{"formula": "Mg2HgZnTe4", "sg": "I-42m", "xc": "r2SCAN+rVV10", "bulk modulus K [GPa]": 43}
{"formula": "MgBeSi2As3P", "sg": "P1", "xc": "DFT-PBEsol", "bulk modulus K [GPa]": 75}
{"formula": "Sr-Mg-In compound Sr3Mg7In4", "sg": "C2/m, no. 12", "xc": "DFT-r2SCAN", "bulk modulus K [GPa]": 36}
{"formula": "barium copper antimonide (BaCuSb)", "sg": "P-6m2, no. 187", "xc": "r2SCAN+rVV10", "bulk modulus K [GPa]": 51}
{"formula": "CsLiCd3O4", "sg": "Cm", "xc": "MACE-MPA-0 (machine-learned potential)", "bulk modulus K [GPa]": 59}
{"formula": "samarium palladium silicide (SmPdSi)", "sg": "Pnma, no. 62", "xc": "DFT-r2SCAN", "bulk modulus K [GPa]": 108}
{"formula": "AsTe3", "sg": "R-3m, no. 166", "xc": "r2SCAN+rVV10", "bulk modulus K [GPa]": 62}
{"formula": "barium cobalt sulfide (Ba6Co25S27)", "sg": "P-1, no. 2", "xc": "DFT-r2SCAN", "bulk modulus K [GPa]": 50}
{"formula": "Y4IrTe2Se", "sg": "P2/m, no. 10", "xc": "r2SCAN+rVV10", "bulk modulus K [GPa]": 68}
{"formula": "tantalum molybdenum boride (TaMoB)", "sg": "Cmcm, no. 63", "xc": "DFT-r2SCAN", "bulk modulus K [GPa]": 287}
{"formula": "strontium calcium tin oxide (SrCa3Sn4O12)", "sg": "Pm, no. 6", "xc": "DFT-r2SCAN", "bulk modulus K [GPa]": 165}
{"formula": "KSc3O5", "sg": "Pnma", "xc": "r2SCAN+rVV10", "bulk modulus K [GPa]": 95}
{"formula": "Ti2W3C2N3", "sg": "P-6m2", "xc": "MACE-MPA-0 (machine-learned potential)", "bulk modulus K [GPa]": 308}
{"formula": "tungsten ruthenium cobalt silicide (WRu3CoSi5)", "sg": "P4mm, no. 99", "xc": "PET-OMat-S (machine-learned potential)", "bulk modulus K [GPa]": 229}
{"formula": "Y5GeS4", "sg": "I4/m, no. 87", "xc": "DFT-PBEsol", "bulk modulus K [GPa]": 94}
{"formula": "Mg-Pd-Au compound Mg3PdAu", "sg": "Cmcm, no. 63", "xc": "DFT-r2SCAN", "bulk modulus K [GPa]": 76}
{"formula": "TbMoO4Cl", "sg": "C2/m, no. 12", "xc": "DFT-r2SCAN", "bulk modulus K [GPa]": 80}
{"formula": "A7 elemental phosphorus", "sg": "R-3m, no. 166", "xc": "r2SCAN+rVV10", "bulk modulus K [GPa]": 68, "expt.": "bulk modulus = 46 GPa (rhombohedral, powder, high-pressure phase, extrapolated to zero pressure, diamond anvil XRD)"}
{"formula": "Sr4N2HBr", "sg": "R-3m, no. 166", "xc": "DFT-PBEsol", "bulk modulus K [GPa]": 47}
{"formula": "LiGaGe-type lithium zinc antimonide", "xc": "r2SCAN+rVV10", "bulk modulus K [GPa]": 53}
{"formula": "iron titanium germanide (FeTi2Ge2)", "sg": "P4/mbm, no. 127", "xc": "SevenNet-0 (machine-learned potential)", "bulk modulus K [GPa]": 111}
{"formula": "Nb4Co6SiGe", "sg": "P-3m1, no. 164", "case": "superlattice period 1 + 1", "xc": "MACE-MPA-0 (machine-learned potential)", "bulk modulus K [GPa]": 226}
{"formula": "rubidium samarium oxide (RbSmO2)", "sg": "R-3m, no. 166", "xc": "DFT-r2SCAN", "bulk modulus K [GPa]": 82}
{"formula": "TiF3", "sg": "C2/c", "xc": "r2SCAN+U+rVV10", "bulk modulus K [GPa]": 29}
{"formula": "IrGe32Si31", "sg": "P-43m, no. 215", "xc": "DFT-r2SCAN", "bulk modulus K [GPa]": 85}
{"formula": "thorium iridium silicide (ThIr2Si2)", "sg": "P4/nmm, no. 129", "xc": "DFT-r2SCAN", "bulk modulus K [GPa]": 204}
{"formula": "LaTi3", "sg": "P-6m2", "xc": "DFT-PBEsol", "bulk modulus K [GPa]": 78}
{"formula": "NbC (niobium(IV) carbide)", "sg": "P-6m2, no. 187", "xc": "DFT-HSE06", "bulk modulus K [GPa]": 295, "expt.": "NbC (Fm-3m): bulk modulus = 296 GPa"}
{"formula": "thulium zirconium nitride (Tm4ZrN5)", "sg": "I4/m, no. 87", "xc": "DFT-r2SCAN", "bulk modulus K [GPa]": 205}
{"formula": "Ca-Ga compound CaGa3", "sg": "Pm-3m, no. 221", "xc": "DFT (LDA)", "bulk modulus K [GPa]": 56}
{"formula": "Ir-Pd compound Ir8Pd", "sg": "I4/mmm, no. 139", "xc": "DFT-r2SCAN", "bulk modulus K [GPa]": 351}
{"formula": "ZnMnO3", "sg": "R-3", "xc": "r2SCAN+U", "bulk modulus K [GPa]": 192}